r²SCAN+rVV10 predicts that monoclinic AgBiCl$_{4}$ (C2/c) has an energy above hull of 32 meV/atom, a cohesive energy of 2.84 eV/atom, a density of 4.49 g/cm³ and a formation energy with spin-orbit coupling of -0.940 eV/atom.
DFT (r2SCAN) predicts that orthorhombic Zr$_{2}$FeSi$_{2}$ (Immm) has a plasma frequency of 2.62 eV, a rms Fermi velocity of 2.88 ×10⁵ m/s, a resistivity times mean free path of 21.6 ×10⁻¹⁶ Ω m², a lowest plasma frequency of 2.54 eV, a highest plasma frequency of 2.69 eV and a resistivity times mean free path along best axis of 20.7 ×10⁻¹⁶ Ω m².
r²SCAN+rVV10 shifted to the HSE06 gap predicts that monoclinic LaAuOSe (P2$_{1}$) has a refractive index at 589 nm (along c) of 2.94, a refractive index at 589 nm (along b) of 3.04 and a refractive index at 589 nm (along a) of 3.29.
r²SCAN+rVV10 predicts that rhombohedral AgSb$_{2}$TeS$_{3}$ (R-3m) has an absorption of a small sphere in water (400 to 700 nm) of 6.3 μm²/μm³ and an absorption of a small sphere in water (700 to 1350 nm) of 2.1 μm²/μm³.